DFT results

formula	space group	method	upper-to-lower edge frequency ratio of the lowest phonon band gap (machine-learning potential, 1 if no gap)	MLIP zero-point energy E_ZPE [meV/atom]	vibrational entropy at 298 K by a learned potential [J/(mol K)]
Y4CN	C2/m	a learned potential, harmonic, on a structure that the potential relaxed and DFT didn't	1.41	43.5	162.0